inverse spinel NiGa₂O₄ [Imma, orthorhombic], (211) surface plane by r2SCAN+U (remark: may be polar) → surface energy per unit area 1.67 J/m^2
KLi₃GeO₄ [P1̄, triclinic], (001) surface plane, O termination above O and Li by r²SCAN → perpendicular relaxation of the outermost oxygen atoms away from the slab's central plane -0.18 Å
non-crystalline (SnO₂)₀.₆₈(ZnO)₀.₂₃(HfO₂)₀.₀₉ by r2SCAN+rVV10 (remark: a learned potential made the glass; this method failed its lab check; its conductivities tend to be low) → 100 K thermal conductivity by the Allen-Feldman (AF) method 0.423 W/(m K), 150 K thermal conductivity by the Allen-Feldman (AF) method 0.568 W/(m K), 200 K thermal conductivity by the Allen-Feldman (AF) method 0.670 W/(m K), 250 K thermal conductivity by the Allen-Feldman (AF) method 0.743 W/(m K), 400 K thermal conductivity by the Allen-Feldman (AF) method 0.858 W/(m K), 500 K thermal conductivity by the Allen-Feldman (AF) method 0.893 W/(m K)
Fr2GeTe3O12 [R-3m] by r²SCAN → Te 5p orbital occupancy per atom 1.3, mean energy of the filled tellurium 5p states measured from the valence band edge -5.89 eV, O 2p orbital occupancy per atom 5.0, mean energy of the filled oxygen 2p states measured from the valence band edge -2.46 eV